Computed values

| Crystal | Symmetry | Case | Method | Average lattice thermal conductivity at 300 K for a grain size of 20 nm (BTE, r2SCAN, atomic mass of one element modified) [W/(m·K)] |
|---|---|---|---|---|
| rhombohedral ordered CaTe0.5S0.5 | R3m | temperature: 300, grain: 20, mass of: S, mass: 79.0 | Boltzmann equation in r2SCAN+rVV10, with S's mass set to 79 | 1.46 |